Calculations on LaBiTe (space group P4/nmm) with r2SCAN+rVV10 yield a bulk modulus K of 57 GPa.

Calculations on MgAg$_{7}$In$_{4}$ (space group P$\bar{1}$, No. 2) with DFT (r2SCAN) yield an electron occupation of the 4d subshell per silver atom of 9.8, an Ag 4d-band center vs. E$_{F}$ (occupied states) of -5.17 eV, an electron occupation of the 5s subshell per indium atom of 1.2, an In 5s-band center vs. E$_{F}$ (occupied states) of -6.15 eV, an electron occupation of the 5p subshell per indium atom of 2.6 and an In 5p-band center vs. E$_{F}$ (occupied states) of -3.28 eV.

With r2SCAN+rVV10, we obtain for CsTbZnSe$_{3}$ (space group Cmcm, No. 63) (remark: without LO-TO splitting) a highest-frequency Γ mode without LO–TO splitting of 234 cm⁻¹.

Calculations on Sr0.5Ca0.5SnO3/LaAl0.25In0.75O3 on LaAl0.25In0.75O3(001) with a dielectric-dependent hybrid with spin–orbit coupling (remark: this method failed a lab check: barrier for electrons) yield a CBO (LaAl$_{0.25}$In$_{0.75}$O$_{3}$ relative to Sr$_{0.5}$Ca$_{0.5}$SnO$_{3}$) of 1.695 eV.

With DFT (r2SCAN), we obtain for VRuB (space group P-62m) a bulk modulus K of 295 GPa.

Calculations on a (001)-oriented surface of PuSn$_{2}$ (space group I4$_{1}$/amd, No. 141) (terminated by Sn over Pu) with DFT (r2SCAN) yield an electron work function of 3.5 eV.

With r2SCAN+rVV10, we obtain for Ag$_{3}$VS$_{4}$ (space group P$\bar{4}$3m, No. 215) a B/G of 3.00, a longitudinal wave speed c$_{L}$ of 3.12 km s⁻¹, a transverse sound velocity of 1.50 km s⁻¹, a mean sound speed of 1.68 km s⁻¹, a characteristic Debye temperature Θ of 169 K and a κ$_{ph}$,min of 0.39 W/(m·K).

Calculations on alpha-Sr$_{2}$VO$_{4}$ (space group I4/mmm, No. 139) with PBEsol+U yield a maximum polar-mode LO frequency ω$_{LO}$ of 701 cm⁻¹.

Calculations on CdC$_{2}$Br$_{2}$ (space group R$\bar{3}$m, No. 166) with r2SCAN+D4 yield a shear modulus of 23 GPa and a tensile modulus of 57 GPa.

With r2SCAN+D3(BJ), we obtain for C7H4Br2Se (space group P21/m) a formation energy of 0.1 eV atom⁻¹.

Calculations on p-type carriers in hambergite (Be$_{2}$(BO$_{3}$)(OH)) with HSE06 with spin–orbit coupling yield a maximum PF/τ at 300 K of 6.7 ×10¹⁰ W/(m K² s), a maximum PF/τ at 600 K of 11 ×10¹⁰ W/(m K² s) and a maximum PF/τ at 900 K of 13 ×10¹⁰ W/(m K² s).

Calculations on NaPuSn2Br8 (space group P-1) with r2SCAN+rVV10 yield a conduction-band effective mass along the [1$\bar{1}$0] axis of 4.1 m0 and an electron effective mass along a direction 3° from [110] of 45 m0.

Calculations on electron transport in ordered CaMgGe$_{0.5}$Si$_{0.5}$ (space group P4mm, No. 99) with HSE06 with spin–orbit coupling yield a thermoelectric power at 300 K and a carrier density of 1e+18 cm⁻³ of -521 uV/K, a thermoelectric power at 300 K and a carrier density of 1e+19 cm⁻³ of -325 uV/K, a thermoelectric power at 300 K and a carrier density of 1e+20 cm⁻³ of -143 uV/K and a thermoelectric power at 300 K and a carrier density of 1e+21 cm⁻³ of -45 uV/K.

Calculations on p-type carriers in zinc silicate-III (space group Pnma, No. 62) with HSE06 with spin–orbit coupling yield a thermoelectric power at 900 K and a carrier density of 1e+18 cm⁻³ of 807 uV/K, a thermoelectric power at 900 K and a carrier density of 1e+19 cm⁻³ of 609 uV/K, a thermoelectric power at 900 K and a carrier density of 1e+20 cm⁻³ of 411 uV/K and a thermoelectric power at 900 K and a carrier density of 1e+21 cm⁻³ of 222 uV/K.

With hybrid DFT (HSE06), we obtain for CaSiN$_{2}$ (calcium silicon nitride) (space group I$\bar{4}$2d, No. 122) a high-frequency dielectric constant ε$_{∞}$ of 4.45, a refractive index of 2.11, a birefringence δ of 0.024, a below-bandgap Fresnel reflectance of 0.127 and an electronic polarizability of 6.12 Å³ per formula unit.

Calculations on Rb$_{2}$CeNi$_{3}$S$_{6}$ (space group Fmmm, No. 69) with DFT (r2SCAN) yield a Ni–S nearest-neighbor distance of 2.20 Å, a Ce–S nearest-neighbor distance of 2.75 Å and a Rb–S nearest-neighbor distance of 3.33 Å.

With Meep, on r2SCAN+rVV10, we obtain for SmNi2Sb2 (space group P4/nmm) a contrast for dense lines and spaces on the mask of 93.4 % and a reticle-induced offset in best focus between two pitches of 8.6 nm.

Calculations on Rb2K3NpO6 (space group C2/m) with DFT (r2SCAN) yield a hole effective mass along the b axis of 6.1 m0, a hole effective mass at 11 degrees from the direction perpendicular to the bc plane of 7.0 m0 and a m* of holes at 11° from the c-axis of 21 m0.

Calculations on Cl on O's site in LiCuCO3 (space group P21/c) (site 4e at 0.14 -0.0 0.32, in the growth that favours it most) with r2SCAN with HSE06 band edges yield an E$_{f}$(q = +1, E$_{F}$ = E$_{VBM}$) of 2.06 eV, an E$_{f}$(q = 0, E$_{F}$ = E$_{VBM}$) of 2.96 eV and an E$_{f}$(q = -1, E$_{F}$ = E$_{VBM}$) of 4.02 eV.

Calculations on AgAlSiO$_{4}$ (space group I$\bar{4}$, No. 82) with DFT (r2SCAN) yield an in-plane electron effective mass m*$_{ab}$ of 0.47 m0 and an electron effective mass along c of 0.49 m0.

Calculations on RbTlSe$_{2}$ (space group I4/mcm, No. 140) with r2SCAN+rVV10 yield an E_above_hull of 0.0 meV/atom, an atomisation energy per atom of 2.96 eV atom⁻¹, a volumetric mass density of 6.10 g/cm³ and a spin-orbit-corrected formation energy per atom of -0.812 eV atom⁻¹.

With DFT (PBEsol), we obtain for Cs2NaTa3O9 (space group P-3m1) a mean high-frequency relative permittivity of 5.988, an isotropically averaged refractive index n(λ → ∞) of 2.447 and a signed birefringence (n$_{ε}$ − n$_{ω}$) of -0.006.

Calculations on C12H16FeN2O8 (space group P-1) with r2SCAN+rVV10 yield a formation energy of -0.5 eV atom⁻¹.

With DFT (r2SCAN), we obtain for Ti$_{4}$RuAg (space group P4/mmm, No. 123) an average QTAIM charge of Ti of 0.68 e, an average QTAIM charge of Ru of -1.69 e and an average QTAIM charge of Ag of -1.03 e.